Calculated properties

At the r2SCAN+rVV10 level, the W(111)/SnO monolayer junction (remark: the sheet didn't stay whole) shows a unrelaxed work of separation of 2.520 J/m², a spacing of 2.027 Å and a work function of the contact of 4.209 eV.
At the r2SCAN level, CoSbS (P2_13) (remark: without LO-TO splitting) shows a highest zone-center phonon frequency of 354 cm⁻¹.
At the r2SCAN+rVV10 level, R-3c LaAlO3(11-20) on Pbcn MgTe2O5(001) shows a work of separation of 0.384 J/m², a shortest distance across of 2.78 Å and an interface dipole of 0.880 eV.
According to r2SCAN+rVV10, Zn2Y5Te2 (Cmce) has a volume of 26 Å³ per atom.
According to r2SCAN, GaPdBaGe2 (I-4m2) has a unscreened plasma energy of free electrons of 3.70 eV, a least unscreened plasma energy over polarisations of 2.84 eV, a lowest plasmon of 12.52 eV, a plasmonic quality −ε1/ε2 at 633 nm of 0.22, a sunlight absorbed by an opaque piece of 43 % and a daylight through a 10 nm film of 25 %.
According to r2SCAN+rVV10, InSb(110) grown on MgWO4(11-1), fit 3 has a work of separation of 0.383 J/m², a shortest distance across of 2.23 Å and an interface dipole of -0.281 eV.
At the PBEsol level, Al4NiPtCu2 (Imma) shows a volume of 13 Å³ per atom.
According to r2SCAN with HSE06 band edges, Zn on Ga's site in ZnGa2Se4 (P-42m) (remark: further charges may be stable) has a transition level above valence band (0/-1) of 0.53 eV and a transition level below conduction band (0/-1) of 1.64 eV.
At the r2SCAN+rVV10 level, Zn2GeTe4 (I-42m) shows a percent change of axes for 1 percent of volume (a) of 0.41 and a percent change of axes for 1 percent of volume (c) of 0.19.
According to r2SCAN+U, U2LaO6 (P2_1) has an electron mass (along b) of 5.9 m_e, an electron mass (along a) of 8.1 m_e and an electron mass (normal to the ab plane) of 35 m_e.
At the r2SCAN level, K2Si4O9 (P-1) shows a lattice thermal conductivity along a at 300 K by the Boltzmann equation in r2SCAN of 2.14 W/(m K), a lattice thermal conductivity along b at 300 K by the Boltzmann equation in r2SCAN of 0.81 W/(m K), a lattice thermal conductivity along c at 300 K by the Boltzmann equation in r2SCAN of 1.10 W/(m K), a free path beyond which half of the heat is carried at 300 K by the Boltzmann equation in r2SCAN of 1.8 nm, a mean lattice thermal conductivity with one isotope of each element at 300 K by the Boltzmann equation in r2SCAN of 1.43 W/(m K) and a share of the heat-carrying phonons' scattering that is by four-phonon collisions at 300 K by the Boltzmann equation in r2SCAN of 25.0 %.
At the r2SCAN+U level, FeCsBP3O11 (Pnma) shows a Neel temperature of 37 K, a mean field temperature of 57 K, a Curie Weiss temperature of -61 K, a magnon bandwidth of 6.1 meV, a fastest magnon speed of 4.6 km/s and a slowest magnon speed of 2.3 km/s.
According to r2SCAN + SOC, SrFe2In3 (Cmcm) has an orbital moments (spins along a, Fe) of 0.066 μB.
At the r2SCAN level, Nd2O3 (P-3m1) shows a density of 7.23 g/cm³ and an energy above competing phases of 6 meV/atom. Experiment gives it a density of 7.24 g/cm³ (hexagonal, 298 K).
According to vdW-DF-cx, CaYIrRh3 (R3m) has a density of states within about 0.2 eV of the Fermi level of 0.838 states/eV per atom.
At the r2SCAN level, Ir3RhCe2Si4 (P-4m2) shows a sizes of spin moments (with spin-orbit coupling, Ce) of 0.61 μB.
According to r2SCAN+rVV10, CoAl(100) grown on BaO(100), fit 2 has a shortest distance across of 1.96 Å and an interface dipole of 3.19 eV.
At the r2SCAN level, Cu3Sc3Ge2Si (P-62m) shows a plasma frequency of 1.82 eV, a rms Fermi velocity of 3.68 ×10⁵ m/s, a resistivity times mean free path of 56.3 ×10⁻¹⁶ Ω m², a lowest plasma frequency of 1.47 eV, a highest plasma frequency of 2.37 eV and a resistivity times mean free path along best axis of 35.8 ×10⁻¹⁶ Ω m².
At the r2SCAN+rVV10 level, AuCsCl2 (P6_3/mmc) shows an energy above hull of 167 meV/atom, a cohesive energy of 3.05 eV/atom, a density of 3.52 g/cm³ and a formation energy with spin-orbit coupling of -1.227 eV/atom.
At the r2SCAN level, ZnHgCd2Se4 (P-4m2) (remark: without LO-TO splitting) shows a highest zone-center phonon frequency of 204 cm⁻¹.
According to r2SCAN, a Pb substitutional on Bi (site 2 of 2) in BiSrO3 (C2/c) (sublattice concentration 1/8) has a lattice constant a of 10.54 Å, a lattice constant b of 6.042 Å, a lattice constant c of 10.33 Å, a mean distance from the doped site to its 6 nearest neighbours of 2.240 Å and a change in volume per atom of -0.476 %.
At the r2SCAN, with independent particles level, In5IrNa (P4/mmm) shows a film's extinction coefficient k at 193 nm of 1.84 and a film's refractive index n at 193 nm of 0.79.
At the r2SCAN+rVV10 level, Cd2KRbP2 (P-3m1) shows a mean phonon frequency (Rb) of 75 cm-1, a mean phonon frequency (K) of 114 cm-1, a mean phonon frequency (Cd) of 103 cm-1 and a mean phonon frequency (P) of 218 cm-1.
At the r2SCAN level, AlSrH5 (Pbcm) (at T = 600 K) shows a median free path (heat carriers) of 15 nm, a median speed (heat carriers) of 2.9 km/s and a median lifetime (heat carriers) of 4.8 ps.
According to r2SCAN, EuCd2Sb2 (P-3m1) has a formation energy of -0.6 eV per atom.
At the r2SCAN level, Zr4C2O (C2/m) shows a plasma frequency of 3.20 eV, a rms Fermi velocity of 4.01 ×10⁵ m/s, a resistivity times mean free path of 21.1 ×10⁻¹⁶ Ω m², a lowest plasma frequency of 2.47 eV, a highest plasma frequency of 3.64 eV and a resistivity times mean free path along best axis of 16.7 ×10⁻¹⁶ Ω m².
At the r2SCAN+rVV10 shifted to the HSE06 gap level, NpYRb2Te4 (P2/m) shows a refractive index at long wavelengths of 2.46, an electronic permittivity of 6.03, a refractive index at 589 nm of 2.84, a birefringence at long wavelengths of 0.212, a birefringence at 589 nm of 0.509 and an onset of direct absorption at 1 per μm of 1.94 eV.
At the HSE06 level, Pb2TlRbCl6 (R3) shows a volume of 35 Å³ per atom.
According to SG4, TiHfSi2 (Amm2) has a density of states within about 0.2 eV of the Fermi level of 0.313 states/eV per atom, a mean Fermi velocity of 3.907 10⁵ m/s, a Drude plasma energy (mean over directions) of 3.274 eV and a resistivity times mean free path, ρλ (mean over directions) of 23.15 10⁻¹⁶ Ω m².
At the HSE06 level, B2CN2 (Pmn2_1) shows a volume of 6 Å³ per atom.
According to the study of adsorption in HSE06+D4 (starting from r2SCAN's structures), the (111) surface of Ni3Ga7 (Im-3m) has an adsorption energy of O by HSE06+D4 of 0.20 eV, an adsorption energy of N by HSE06+D4 of 0.46 eV and an adsorption energy of N less that of O by HSE06+D4 of 0.26 eV.
At the HSE06 level, AlZn3Sr2 (P-6m2) shows a formation energy of -0.2 eV per atom.